Within r2SCAN, antimonyl iodide (space group P4/nmm, #129) is found to have a r2SCAN-calculated average conduction-band effective mass parallel to the layers of 0.20 m₀.